Simulation summary

| Formula | Symmetry | System | Functional | Result |
|---|---|---|---|---|
| Ta2Tl | I4/mmm | - | HISS | density of states within about 0.2 eV of the Fermi level 0.483 states/eV per atom; mean Fermi velocity 5.707 10⁵ m/s |
| ScGa2AlN4 | Cmmm | +2% biaxial strain in the (010) plane | PET-MAD-S 1.6 (machine-learned potential) | volume 10 Å³ per atom |